Zr<sub>3</sub>HfSc (Cm) / vdW-DF2 / unit cell volume (10 atoms): 241.6 Å³
V<sub>2</sub>Sr<sub>4</sub>Ba<sub>3</sub>O<sub>11</sub> (I4/mmm) / r2SCAN+U+rVV10 / unit cell volume: 623.6 Å³ / number of atoms in the cell: 40
Cd<sub>2</sub>SeTe (Pmmn) / DFT (PBEsol) / unit cell volume: 197.1 Å³ / number of formula units Z: 2
UMnBaO<sub>6</sub> (P312) / r2SCAN+U / volume of the unit cell: 142.3 Å³ / number of formula units Z: 1
SiZrO4 (P-4m2) / MACE-MPA-0 (machine-learned potential) / unit cell volume (6 atoms): 63.75 Å³
Tb<sub>2</sub>Te<sub>2</sub>S (R-3m) / HSE06+D3 / unit cell volume (hexagonal axes, 15 atoms): 428.2 Å³
Ga<sub>2</sub>MgTe<sub>4</sub> (I-4) / MS1 / unit cell volume: 462.8 Å³ / number of formula units Z: 2 / volume per atom: 33.06 Å³
GaAuLa<sub>4</sub>O (Cmcm) / r2SCAN meta-GGA / cell volume V: 767.2 Å³ / number of atoms in the cell: 28
Zn<sub>2</sub>NiPd (Pmmm) / optB88-vdW / unit-cell volume: 53.55 Å³ / number of atoms in the cell: 4
CoV<sub>11</sub>B<sub>8</sub> (P2/m) / DFT (PBE) / cell volume V (20 atoms): 195.8 Å³
Na (C2/m) / EAM (force field) (remark: doubtful: it relaxed to a cell whose proportions differ from the given one's by over 8%) / conventional cell volume (6 atoms): 247.3 Å³ / volume per atom: 41.22 Å³
SiO2 (Pnma) / DFT (PBEsol) / cell volume V (Z = 4): 141.7 Å³ / volume per atom: 11.81 Å³